1. PbNa6O5 [I4mm, No. 107]: r2SCAN energy above the ground-state hull 0.0 meV/atom, energy of cohesion 3.39 eV atom⁻¹, density ρ 4.30 g/cm^3, energy of formation including the spin-orbit interaction -1.415 eV atom⁻¹
2. C18H14O2 [P-1]: r2SCAN+rVV10 energy above the ground-state hull 164 meV/atom, energy of cohesion 5.33 eV atom⁻¹, density ρ 1.43 g/cm^3
3. Cu6OF11 [P1, No. 1]: r2SCAN energy above the ground-state hull 39 meV/atom, energy of cohesion 3.68 eV atom⁻¹, density ρ 5.00 g/cm^3
4. Rb2NaErF6 [Fm-3m]: r2SCAN (remark: 4f levels left out) energy above the ground-state hull 0.0 meV/atom, density ρ 4.66 g/cm^3
5. PuOSe [P4/nmm]: r2SCAN (remark: One compound that might be among its lowest competing phases, Pu3O3Se2 (structure by analogy, space group Pnma, with 32 atoms in its primitive cell), went uncalculated, so the energy above the hull may be too low) energy above the ground-state hull 0.0 meV/atom
6. HfCrAgS4 [Imma, No. 74]: r2SCAN energy above the ground-state hull 3 meV/atom, energy of cohesion 4.70 eV atom⁻¹, density ρ 5.43 g/cm^3, energy of formation including the spin-orbit interaction -1.193 eV atom⁻¹
7. NbTi3RbO9 [Pmn21, No. 31]: r2SCAN energy above the ground-state hull 0.0 meV/atom, energy of cohesion 6.47 eV atom⁻¹, density ρ 4.24 g/cm^3
8. beta-indium iodate: r2SCAN+rVV10 energy above the ground-state hull 0.0 meV/atom, energy of cohesion 3.17 eV atom⁻¹, density ρ 5.54 g/cm^3, energy of formation including the spin-orbit interaction -0.647 eV atom⁻¹
9. spinel MgSc2Se4 [Fd-3m]: r2SCAN energy above the ground-state hull 0.0 meV/atom, energy of cohesion 4.67 eV atom⁻¹, density ρ 4.09 g/cm^3
10. Cu7La8O19 [C2/c, No. 15]: r2SCAN energy above the ground-state hull 31 meV/atom, energy of cohesion 5.79 eV atom⁻¹, density ρ 6.97 g/cm^3
11. Rb3Cs2AtO6 [C2/m, No. 12]: r2SCAN energy above the ground-state hull 0.0 meV/atom, density ρ 5.32 g/cm^3, energy of formation including the spin-orbit interaction -1.153 eV atom⁻¹
12. SrPb2NpO6 [R3]: r2SCAN energy above the ground-state hull 81 meV/atom, energy of cohesion 5.27 eV atom⁻¹, density ρ 8.31 g/cm^3, energy of formation including the spin-orbit interaction -2.349 eV atom⁻¹